Calculated properties

- Cu3 Ni2 Zr1 (space group #191): PET-OMat-S (machine-learned potential) volume of the unit cell 80.50 Å³, number of atoms in the cell 6